Simulation summary

According to r²SCAN, Ca2NiZn4Ga3 (P-4m2) has an imaginary part of the interband dielectric function at 0.5 eV of 77, an imaginary part of the interband dielectric function at 0.75 eV of 51, an imaginary part of the interband dielectric function at 1 eV of 35, an imaginary part of the interband dielectric function at 1.25 eV of 24, an imaginary part of the interband dielectric function at 1.5 eV of 23 and an imaginary part of the interband dielectric function at 2 eV of 15.
According to MACE-MPA-0 (machine-learned potential), fct PtCo (+1.2% uniaxial deformation along [110]) has a frequency of the lowest Γ-point optical mode (negative values denote imaginary frequencies) of 142.3 cm-1.